{"compound": "RbScS2", "space_group": "R-3m", "system": "at 300 K", "method": "r2SCAN meta-GGA", "cubic forces at classical thermal displacements percent of harmonic": 19, "four phonon percent of heat carrying phonons scattering": 8, "tunnelling percent of conductivity": 2}
{"compound": "cubic MgO(100) with a cubic BaZrO3(100) overlayer", "method": "r²SCAN+rVV10", "work of separation [J/m²]": 2.07, "shortest distance across [Å]": 2.18, "interface dipole [eV]": -0.138}
{"compound": "Fe9ZnGe2", "space_group": "I4/mmm", "method": "r2SCAN meta-GGA", "density [g/cm³]": 8.16}
{"compound": "Nd2Cu2O2SeS", "space_group": "P4mm", "method": "HSE06 hybrid DFT", "remark": "4f levels left out", "calculated least direct gap [eV]": 2.67}
{"compound": "Cs2NaAs", "space_group": "P6_3/mmc", "method": "HSE06 hybrid DFT", "calculated least direct gap [eV]": 1.00, "calculated band gap with spin-orbit coupling [eV]": 0.94}
{"compound": "AgInSe2", "space_group": "R-3m", "method": "DFT-LDA", "calculated band gap [eV]": 0.00, "observed": "AgInSe2 (I-42d): band gap 1.18 eV"}
{"compound": "NaTlW2O8", "space_group": "P2/c", "method": "r2SCAN meta-GGA", "volume [Å³ per atom]": 12.7}
{"compound": "Cs3Rb2AuSbAs", "space_group": "R3m", "method": "MS0", "volume [Å³ per atom]": 41.5}
{"compound": "monoclinic LaTaO4", "space_group": "P21/c", "system": "Ti on Ta's site", "method": "r²SCAN with HSE06 band edges", "transition level above valence band (+2/+1) [eV]": 0.92, "transition level below conduction band (+2/+1) [eV]": 4.11, "transition level above valence band (+1/-1) [eV]": 1.15, "transition level below conduction band (+1/-1) [eV]": 3.88, "transition level above valence band (-1/-2) [eV]": 4.43, "transition level below conduction band (-1/-2) [eV]": 0.60}
{"compound": "KNa2ZnH5", "space_group": "Immm", "system": "ε_biax = -1.5% in the (001) plane, all other strains zero", "method": "GGA-PBEsol", "lowest optical phonon at the zone centre (negative if imaginary) [cm⁻¹]": 89.25, "mean electronic relative permittivity": 4.504, "long-wavelength refractive index (mean over directions)": 2.122}
{"compound": "Ti3Ni4Si4", "space_group": "Immm", "method": "r2SCAN meta-GGA", "interband ε2 (0.5 eV)": 62, "interband ε2 (0.75 eV)": 36, "interband ε2 (1 eV)": 34, "interband ε2 (1.25 eV)": 32, "interband ε2 (1.5 eV)": 22, "interband ε2 (2 eV)": 24}
{"compound": "Ce3Ni2B2N3", "space_group": "I4/mmm", "system": "(101) face, outermost layer N, subsurface Ce and Ni", "method": "r2SCAN meta-GGA", "work function [eV]": 3.16}
{"compound": "Pt8InGa2", "space_group": "C2/m", "method": "r2SCAN meta-GGA", "resistivity times mean free path along worst axis [×10⁻¹⁶ Ω m²]": 19.4}
{"compound": "strontium vanadate fluorapatite (Sr5V3O12F)", "system": "Mo_V defect", "method": "r²SCAN with HSE06 band edges", "emission width at 300 K (hole capture at charge 0) [eV]": 0.78}
{"compound": "Cr4Mn2CAs", "space_group": "P-3m1", "method": "r2SCAN meta-GGA", "formation energy [eV per atom]": 0.44}
{"compound": "Y2(SeO4)3", "space_group": "Pbcn", "method": "derived from HSE06, and from the study of self-trapping (r²SCAN, with the carrier's self-interaction removed), with any spin-orbit correction", "calculated band gap, with any spin-orbit shift, less the depth of the self-trapped hole's level [eV]": 3.57}
{"compound": "black P", "space_group": "Cmce", "system": "holes", "method": "HSE06 with spin–orbit coupling", "highest power factor over relaxation time (300 K) [×10¹⁰ W/(m K² s)]": 2.9, "highest power factor over relaxation time (600 K) [×10¹⁰ W/(m K² s)]": 7.4, "highest power factor over relaxation time (900 K) [×10¹⁰ W/(m K² s)]": 13}
{"compound": "RbCaH2F", "space_group": "P4/mmm", "method": "r²SCAN shifted to the HSE06 gap", "refractive index at 589 nm (across c)": 1.64, "refractive index at 589 nm (along c)": 1.61}
{"compound": "ordered Hg0.5Cd0.5Se", "space_group": "P-4m2", "method": "r²SCAN+rVV10", "states at Fermi level with spin-orbit coupling [per eV per atom]": 0.008}
{"compound": "ordered Si0.5Ge0.5", "space_group": "P-4m2", "method": "optB88-vdW", "volume [Å³ per atom]": 22.5}
{"compound": "Co2TiGe", "space_group": "P6_3/mmc", "method": "r2SCAN meta-GGA", "mean Bader charge (Co) [e]": -0.58, "mean Bader charge (Ti) [e]": 1.44, "mean Bader charge (Ge) [e]": -0.29}
{"compound": "Ni6Sn2B", "space_group": "Fm-3m", "method": "r2SCAN meta-GGA", "absorption of a small sphere in water (400 to 700 nm) [μm²/μm³]": 23, "absorption of a small sphere in water (700 to 1350 nm) [μm²/μm³]": 6.4}
{"compound": "ordered Rb0.5Li0.5PbBr3", "space_group": "R3", "method": "HSE06 hybrid DFT", "calculated band gap [eV]": 3.50}
{"compound": "CsCl-type EuCd", "method": "GGA-PBEsol", "plasma energy (carriers by spin, each) [eV]": 2.4, "states at Fermi level (carriers by spin, each) [per eV per atom]": 0.43, "electron phonon coupling lambda (carriers by spin, each)": 0.18, "transport electron phonon coupling (carriers by spin, each)": 0.21}